First-principles data

Hf2Nb3CN4 (Cm) by DFT (PBE) → unit-cell volume (Z = 2) 229.3 Å³
Al (Fm-3m) by LAK → unit-cell volume 63.28 Å³, number of atoms in the cell 4
CsNaBiF₇ (cesium sodium bismuth fluoride) (#160) by HSEsol → unit-cell volume (hexagonal axes) 507.6 Å³, number of atoms in the cell 30, volume per atom 16.92 Å³
TiOSe (Pmmn) by r²SCAN+rVV10 → unit-cell volume 103.0 Å³, number of formula units Z 2
α-ZnCl₂ by WC (remark: doubtful: it relaxed to a cell whose proportions differ from the given one's by over 8%) → unit-cell volume (Z = 4) 322.9 Å³
In₂AlGaS₄ (indium aluminum gallium sulfide) (#1) by DFT (PBEsol) → unit-cell volume 554.5 Å³, number of atoms in the cell 24
CClF₃ (#36) by rVV10 → unit-cell volume 311.0 Å³, number of atoms in the cell 20
SiAsS (#2) by r²SCAN+rVV10 → unit-cell volume (Z = 2) 139.4 Å³, volume per atom 23.24 Å³